At the r2SCAN + spin-orbit coupling level, MnBrCl₂ (C2/m, No. 12) shows a magnetocrystalline anisotropy constant of 0.28 MJ/m³ and a MAE of 0.17 meV per magnetic atom.

At the r2SCAN + spin-orbit coupling level, FeRu3 (Pmm2) shows a magnetocrystalline anisotropy constant of 0.52 MJ/m³ and a MAE of 0.17 meV per magnetic atom.